Simulation summary

With PBEsol, we obtain for Ag₂CuSn (P4/mmm) (same cell size and shape as Pd₂CuSn) a product of resistivity and electron mean free path in the ab plane of 8.941 10⁻¹⁶ Ω m² and a ρ_0λ along c of 8.596 10⁻¹⁶ Ω m².
Calculations on Ca₄Co₃In₁₆ (P4/mmm) with r2SCAN yield a closest Co–In contact distance of 2.52 angstrom, a first-neighbor distance r(In–In) of 2.88 angstrom and a closest Ca–In contact distance of 3.28 angstrom.
Calculations on Gd₄Ni₆Al₂₃ (C2/m) with r2SCAN yield a DOS(E_F) of 0.25 per eV per atom.
With r2SCAN shifted to the HSE06 gap, we obtain for RbTeF5 (Pnma) a long-wavelength refractive index of 1.53, an optical permittivity ε_opt of 2.35, an index of refraction at 589 nm of 1.55, an optical anisotropy Δn in the long-wavelength limit of 0.083, a birefringence value (Δn) at λ = 589 nm of 0.088 and a V-number of 51.
Calculations on SrY₃Mg₄ (P4/mmm) with vdW-DF-cx yield a calculated bandgap energy of 0.00 eV.
Calculations on Ag2Pb2NpO6 (C2/m) with r2SCAN yield a Np magnetic moment of 0.87 μ_B.
With r2SCAN, we obtain for ZrRh₆In₅ (Cmmm) a number of electrons in occupied 4d states per Zr atom of 2.8, a barycentre of the filled part of the Zr 4d band referenced to the Fermi energy of -3.28 eV, a number of electrons in occupied 4d states per Rh atom of 8.5, a barycentre of the filled part of the Rh 4d band referenced to the Fermi energy of -2.65 eV, a number of electrons in occupied 5s states per In atom of 1.0 and a barycentre of the filled part of the In 5s band referenced to the Fermi energy of -6.97 eV.
Calculations on the (101) surface of CuMgHg2GaTe5 (C2221) with r2SCAN+rVV10 yield a surface energy per unit area of 0.37 J m-2.